Simulation summary

We ran r2SCAN meta-GGA on Fe2NdP2 [No. 139] (remark: 4f moments left out) and found that its total spin moment is 0.00 μB per formula unit.

When As2OSr4 [No. 139] is calculated with r2SCAN+rVV10, the magnetic moment is 0.00 μB per formula unit.

We ran HSE06 hybrid DFT on Sr2LaRu3O9 [P-3m1] (remark: another spin order may be lower) and found that its magnetic moment is 5.00 μB per formula unit.

When BeCd3O4 [No. 31] is calculated with HSE06 hybrid DFT, the total magnetic moment is 0.00 μB per formula unit.

We ran r2SCAN+U+rVV10 on Al2Br8Ti [No. 58] and found that its net moment per formula unit is 0.00 μB.

We ran r2SCAN+rVV10 on Cu2GeTeSe2 [Imm2] and found that its magnetic moment per formula unit is 0.00 μB.

When Cs2F6HgRh [No. 225] is calculated with r2SCAN meta-GGA, the magnetic moment per formula unit is 0.00 μB.

When Ni2Te6V [No. 12] is calculated with HSE12s (remark: another spin order may be lower), the total spin moment is 2.03 μB/formula unit.

When CaAgMnCl6 [P-31c] is calculated with r2SCAN+U, the total magnetic moment per formula unit is 4.00 μB.

We ran r2SCAN+U on AgNi2F6 [P-1] and found that its magnetic moment is 3.67 μB per formula unit.

When BiNiO3 [No. 161] is calculated with revPBE (remark: other calculations of this phase find no net moment), the total magnetic moment per formula unit is 0.88 μB.

When AlMnPb2S5 [No. 36] is calculated with r2SCAN meta-GGA, the magnetic moment is 0.00 μB per formula unit.

When In3Sc3Zr2 [No. 71] is calculated with r2SCAN meta-GGA (remark: the magnetic order is undecided), the magnetic moment is 0.00 μB/formula unit.

When Co4Ni5Ru [No. 156] is calculated with r2SCAN meta-GGA (remark: another spin order may be lower), the net magnetic moment is 10.71 μB per formula unit.

We ran r2SCAN meta-GGA on O8TlV3 [No. 11] and found that its net moment per formula unit is 0.00 μB.

When AuNiTe [No. 129] is calculated with r2SCAN+rVV10, the net magnetic moment is 0.55 μB/formula unit.

We ran DFT (PBE) on NiPd2Zn [No. 25] and found that its magnetic moment is 0.29 μB/formula unit.

When rock-salt VH [Fm-3m] is calculated with r2SCAN meta-GGA, the net moment per formula unit is 0.00 μB.

When ilmenite NaO3Sb is calculated with r2SCAN meta-GGA, the total spin moment is 0.00 μB/formula unit.

When Co7Mg3Mn2 [No. 166] is calculated with r2SCAN meta-GGA, the magnetic moment is 18.49 μB per formula unit.

When BaEuF4 [No. 11] is calculated with r2SCAN meta-GGA (remark: the magnetic order is undecided), the magnetic moment per formula unit is 7.00 μB.

We ran r2SCAN meta-GGA on Br2Cl4Cs2Ru [No. 139] (remark: other calculations of this phase find no net moment) and found that its magnetic moment is 2.00 μB/formula unit.

We ran r2SCAN+U on CoRuO2(BO3) [P21] and found that its magnetic moment is 0.00 μB per formula unit.

When Co2PdPt [No. 123] is calculated with HSE06 hybrid DFT, the net moment is 4.93 μB/formula unit.

When Zn5In2Sn5N12 [Pc] is calculated with r2SCAN+rVV10, the net moment is 0.00 μB per formula unit.

We ran r2SCAN meta-GGA on BBeO6SiY [No. 2] and found that its total magnetic moment is 0.00 μB/formula unit.

When K3SbS4 [Cmc21] is calculated with r2SCAN meta-GGA, the net moment per formula unit is 0.00 μB.

We ran DFT (PBE) on AsFe3Ga [No. 187] and found that its net moment per formula unit is 6.23 μB.

When Ti3C2Sb [P63/mmc] is calculated with r2SCAN meta-GGA, the total spin moment is 0.00 μB per formula unit.

When MgCrO2 [I4/mcm] is calculated with r2SCAN+U, the total spin moment is 0.00 μB/formula unit.

When Co3Al [Fm-3m] is calculated with r2SCAN meta-GGA, the magnetic moment is 4.9 μB/formula unit.

When F5Ni2 [No. 2] is calculated with r2SCAN+U, the magnetic moment is 1.00 μB/formula unit.